First-principles data

Crystal & Symmetry & System & Functional & Remark & Result & observed \\
\hline
La2Ni2In3 & C2/m & - & r2SCAN & - & absorptive part of the interband relative permittivity at 0.5 eV 81; absorptive part of the interband relative permittivity at 0.75 eV 47; absorptive part of the interband relative permittivity at 1 eV 34; absorptive part of the interband relative permittivity at 1.25 eV 29; absorptive part of the interband relative permittivity at 1.5 eV 24; absorptive part of the interband relative permittivity at 2 eV 21 & - \\
Y$_4$SbSe$_2$ & Cmcm & - & r2SCAN+rVV10 & - & density of states at the Fermi level with spin-orbit coupling 0.55 per eV per atom & - \\
Bi3InTe4 & I4/mmm & - & r2SCAN+rVV10 & - & ⟨V$_{Bader}$⟩(Bi) 29.9 Å3; ⟨V$_{Bader}$⟩(In) 25.6 Å3; ⟨V$_{Bader}$⟩(Te) 36.8 Å3 & - \\
Sr$_2$Pt$_3$AgBi$_4$ & P$\bar{4}$m2 & - & r2SCAN+rVV10 & - & wavelength at the reflectance minimum 530 nm; R at the reflectance dip 39 % & - \\
Cs$_3$MnF$_5$ & I4/mcm & - & r2SCAN+U & - & Néel temperature 0.64 K; magnetic transition temperature (MFA) 0.88 K; Weiss temperature θ$_W$ -0.72 K; magnon bandwidth 0.095 meV; spin-wave velocity v$_{sw}$ (maximum) 0.048 km/s & - \\
Mg$_3$Rh$_4$Sb (0001) surface & R$\bar{3}$m & terminated by Mg over Rh & r2SCAN & - & workfunction 3.59 eV & - \\
BaEu$_4$Li & P4/mmm & - & PBEsol & - & bulk modulus 14 GPa & - \\
Zr8ZnSn2 & C2/m & - & r2SCAN & - & V$_{zz}$ at the Zn nucleus -0.92 ×10²¹ V/m²; asymmetry parameter of the electric field gradient at Zn 0.69; magnitude of the Zn quadrupole coupling constant 2.72 MHz; highest ν$_{NQR}$(Zn) 0.759 MHz; V$_{zz}$ at the Sn nucleus 7.50 ×10²¹ V/m²; asymmetry parameter of the electric field gradient at Sn 0.20 & - \\
Rb(O2)2 & Cmce & - & r2SCAN & - & energy width ΔE of the hyperbolic window 0.73 eV; avg. Im ε$_{inter}$ for λ from 800 to 2500 nm 0.78 & - \\
Ca$_2$Pd$_5$Cu$_2$Ag & P4/mbm & - & r2SCAN & - & ⟨V$_{Bader}$⟩(Ca) 12.6 Å3; ⟨V$_{Bader}$⟩(Pd) 20.0 Å3; ⟨V$_{Bader}$⟩(Cu) 13.1 Å3; ⟨V$_{Bader}$⟩(Ag) 18.8 Å3 & - \\
Mg4PdAg2In & R-3m & - & r2SCAN & - & absorption cross section per unit volume of a small sphere in water from 400 to 700 nm 12 μm²/μm³; absorption cross section per unit volume of a small sphere in water from 700 to 1350 nm 3.6 μm²/μm³ & - \\
Mg2HfO4 & Imma & - & PBEsol & - & frequency of the lowest Γ-point optical mode (negative values denote imaginary frequencies) 77.28 cm⁻¹; average lattice thermal conductivity at 300 K 14.47 W/mK; direction-averaged lattice contribution to the thermal conductivity at 300 K with every element isotopically pure 14.66 W/mK & - \\
Cu$_2$Ge$_2$HI$_3$ & P3m1 & - & r2SCAN with independent particles and HSE06's gap, where absorption reaches 1 per μm & - & E(α = 1 μm⁻¹) 0.98 eV & - \\
Bi$_2$MnS$_4$ & Fd$\bar{3}$m & - & r2SCAN+rVV10 & - & mean Mn spin magnetic moment including the spin polarization it induces 5 Bohr magnetons & - \\
NbS$_4$ & C2/c & H interstitial defect (H$_{\mathrm{i}}$), optimal growth conditions for forming the defect & r2SCAN+rVV10 with HSE06 band edges & - & E$_{form}$ at the VBM (q = +1) 1.48 eV; E$_{form}$ at the VBM (q = 0) 1.38 eV; E$_{form}$ at the VBM (q = -1) 1.62 eV & - \\
Y3Rh7Cu2 & R-3m & - & r2SCAN & - & Y-4d N(E$_F$) per eV per Y atom 0.26; Rh-4d N(E$_F$) per eV per Rh atom 0.75; Cu-3d N(E$_F$) per eV per Cu atom 0.22 & - \\
LiNbO3-type magnesium metasilicate & - & at 4.5 gigapascals & PBEsol & - & frequency of the lowest Γ-point optical mode (negative values denote imaginary frequencies) 274.2 cm⁻¹; average lattice thermal conductivity at 300 K 23.05 W/mK; basal-plane (⊥ c) lattice thermal conductivity at T = 300 K 23.41 W/mK; lattice contribution to the c-axis thermal conductivity at 300 K 22.35 W/mK; direction-averaged lattice contribution to the thermal conductivity at 300 K with every element isotopically pure 23.47 W/mK & MgSiO3 (enstatite, Pbca) at ambient pressure: thermal conductivity = 4.34 W/(m K) (293 K) \\
SrHfO3 & Imma & holes & HSE06 with spin–orbit coupling & - & peak τ-scaled power factor σS²/τ at 300 K 31 ×10¹⁰ W/(m K² s); peak τ-scaled power factor σS²/τ at 600 K 58 ×10¹⁰ W/(m K² s); peak τ-scaled power factor σS²/τ at 900 K 70 ×10¹⁰ W/(m K² s) & - \\
Mg2ZrLi & P4/mmm & - & HSE12 & - & average DOS within approximately ±0.2 eV of the Fermi level 0.557 states/eV per atom; avg. Fermi velocity v$_F$ 5.387 10⁵ m/s & - \\
Gd$_2$YN$_3$ & P$\bar{3}$m1 & - & r2SCAN & - & magnetization M 2.33 μB per atom & - \\
LuInSe$_2$ & R3m & under biaxial strain of +1% in the (0001) plane, other dimensions fixed & PET-MAD-S 1.6 (machine-learned potential) & - & frequency of the lowest Γ-point optical mode (negative values denote imaginary frequencies) 39.36 cm⁻¹ & - \\
MgCu$_3$ (11$\bar{2}$0) surface & R$\bar{3}$m & - & r2SCAN & - & specific surface energy 1.42 J m⁻² & - \\
CuCoAuSe$_3$ & P2$_1$/c & - & r2SCAN+rVV10 & the magnetic order is undecided & maximum on-site magnetic moment 1.09 Bohr magnetons; magnetisation μ$_{0M}$ 0.09 T; absolute DOS spin polarization at E$_F$ 49 %; energy by which FM order is favored over the best competing order 0.0 meV per magnetic atom & - \\
RbZnInBr$_6$ & P312 & - & optPBE-vdW & - & m$_e$* 0.52 m_0 & - \\